| compound | symmetry | system | method | remark | result |
|---|---|---|---|---|---|
| Y3Pt2CuAl3 | No. 189 | - | MACE-MPA-0 (machine-learned potential) | - | shear modulus (Hill average) 41.66 GPa; Young's modulus (Hill average) 108.8 GPa; elastic constant C11 135.9 GPa; elastic constant C12 58.57 GPa; elastic constant C13 81.53 GPa; elastic constant C33 127.8 GPa |
| CsMnF4 | No. 85 | - | r2SCAN+U | - | electron density of states mass 6.5 m_e; effective density of conduction states at 300 K 4.1e+20 per cm³; distance to the next conduction band of its spin 0.00 eV; distance to the conduction bottom of the other spin 1.78 eV; hole mass 4.1 m_e; hole density of states mass 4.2 m_e |
| ZnSb2 | No. 164 | - | DFT-HSE06 | - | calculated band gap 0.00 eV |
| RaCuCmO2(BO3) | No. 100 | - | r2SCAN+U | - | sizes of spin moments (with spin-orbit coupling, Cu) 0.59 μB; sizes of spin moments (with spin-orbit coupling, Cm) 6.34 μB |
| Ba2SiSe4 | No. 11 | K-on-Ba substitution, site 2e at 0.3 0.25 0.58 | r2SCAN+rVV10 with HSE06 band edges | further charges may be stable | transition level above valence band (0/-1) 0.68 eV; transition level below conduction band (0/-1) 2.57 eV |
| BaSnS3 | Pm-3m | at 12 GPa | DFT-r2SCAN | - | volume 22.3 Å³/atom |
| KNa2SbCl6 | No. 146 | neutral interstitial K, 30-atom cell | DFT-HSE06 | - | calculated widest gap near the Fermi level 2.445 eV; calculated gap between filled and empty levels 1.719 eV; net spin moment of the cell 1 μB; largest spin moment on one atom 0.418 μB |
| EuAl3(BO3)4 | No. 5 | at 300 K | DFT-r2SCAN | - | frequency below which heat is carried (50%) 145 cm-1; frequency below which heat is carried (90%) 342 cm-1 |
| PtSBr2 | No. 11 | +2% biaxial strain in the (100) plane | DFT (LDA) | - | lowest optical phonon at the zone centre (negative if imaginary) 49.72 cm⁻¹ |
| Ta(110) on TeO2(100) (paratellurite structure) | - | - | r2SCAN+rVV10 with HSE06 band edges | the interface didn't stay intact | electron barrier 1.78 eV |
| Sr2Cu2O5 | Pbam | - | DFT-HSE06 | - | calculated band gap 0.46 eV |
| SnV4Se8 | No. 216 | - | DFT-HSE06 | - | calculated band gap 0.00 eV |